First-principles data

hybrid DFT (HSE06) gives CsScHfO₄ in P2₁/m, #11 a calculated smallest direct gap of 5.50 eV.
Stillinger-Weber (force field) predicts that Cd₂HgSeTe₂ in I-4m2, #119 has a min. optical phonon freq. at Γ (imag. as negative) of 53.89 cm^-1.
hybrid DFT (HSE06) gives MgCo2S4 in Fd-3m a calculated smallest direct gap of 2.61 eV.
DFT-PBEsol gives NbTa in Pm-3m a cell volume per atom of 17.6 Å3/atom.
DFT (r2SCAN) predicts that K₃Ag₂CrTe₃ in P4/nmm, #129 has a maximum local moment m_max of 4.07 μ_B, a saturation magnetisation μ_0M_s of 0.00 T and an energy of the lowest non-ferromagnetic order relative to the ferromagnetic state of -273 meV per magnetic atom.
DFT-PBE gives Sc₂HfCo in Cmcm, #63 a net magnetization of 0.00 Bohr magnetons per atom.
PBE+D3(BJ) gives a sheet of CdZnCl4 in C2/m (2 layers) a cleavage energy Ecl of 0.21 J/m2.
PBEsol+U+V (U and V by linear response) gives Fe₃O₄ in Pmma, #51 (element: Fe) a largest magnetic moment on any atom calculated with PBEsol+U+V of 3.86 μ_B.
rev-vdW-DF2 gives a nanosheet of VTe₂ (bilayer, 180° twist, Te above a hollow site) a max. atomic spin moment ms of 0.910 μ_B.
PET-OMAD-S (machine-learned potential) gives PbS in F-43m a ΔHf of -0.31 eV per atom. Experiment gives PbS (Fm-3m) a formation enthalpy of -100.4 kJ/mol (298 K).
DFT-PBEsol gives tetragonal YC₂ in I4/mmm, #139 ([001] axis strained uniaxially by -1%) an average transverse strain of 0.092 %.
DFT (r2SCAN) gives HfVGe in I4/mmm, #139 a cell volume per atom of 16.6 Å3/atom.